rubidium cadmium titanium chloride RbCdTiCl6 (Cc, no. 9) by r2SCAN+U+rVV10 => magnetization M 0.11 μ_B/atom
chalcopyrite CdSiAs2 (I-42d), holes by r2SCAN + spin-orbit coupling => thermoelectric power (TEP) at 600 K with doping of 1e+18 per cubic centimetre 537 μV/K, thermoelectric power (TEP) at 600 K with doping of 1e+19 per cubic centimetre 349 μV/K, thermoelectric power (TEP) at 600 K with doping of 1e+20 per cubic centimetre 202 μV/K, thermoelectric power (TEP) at 600 K with doping of 1e+21 per cubic centimetre 98 μV/K
Ba3In2Sn9 intermetallic (Immm, no. 71) by r²SCAN => maximum ρλ over the transport axes 43.8 ×10⁻¹⁶ Ω m²
CoGaTeO6 (C2/c, no. 15) by r2SCAN+U => Néel temperature T_N 83 K, T_MFA 108 K, Θ_CW -80 K, width of the magnon spectrum 15 meV, maximum magnon velocity 10 km/s, magnon velocity (minimum) 2.8 km/s
Cs2KCmF6 (P-1, no. 2) by r²SCAN => electric field gradient V_zz at Cs -6.04 ×10²¹ V/m², (V_xx − V_yy)/V_zz at the Cs site 0.01, magnitude of the Cs quadrupole coupling constant 0.501 MHz, position of the highest-frequency peak in the cesium NQR spectrum 0.107 MHz, electric field gradient V_zz at K 0.21 ×10²¹ V/m², (V_xx − V_yy)/V_zz at the K site 0.25
Ge50Se31Te19 glass by r2SCAN+rVV10 (remark: a learned potential made the glass) => electronic dielectric constant 15.0, static dielectric constant 27.4
Ca2(CN2)I2 (C2/m, no. 12) by r2SCAN+rVV10 => Bader partial charge averaged over Ca sites 1.57 e, Bader partial charge averaged over C sites 1.73 e, Bader partial charge averaged over N sites -1.68 e, Bader partial charge averaged over I sites -0.76 e
Sr2Ag3In2 intermetallic (Cmcm, no. 63) by r²SCAN => DOS at the Fermi level 0.40 per eV per atom
zirconium germanide Zr5Ge4 (P41212, no. 92), for T = 600 K by r²SCAN => heat-carrier mean free path (median) 20 nm, median velocity of the phonons responsible for heat conduction 3.1 km/s, κ-weighted median phonon relaxation time 6.2 ps
CrPt2Pd (P4/mmm) by r²SCAN => lowest optical phonon frequency at Γ (imaginary shown as negative) 112.6 1/cm
FePTe (P21/c) by r²SCAN => formation energy from the elements -0.23 eV per atom
Er2Re3Co intermetallic (P63/mmc, no. 194) by r²SCAN (remark: 4f moments left out) => magnetization M 0.00 μ_B/atom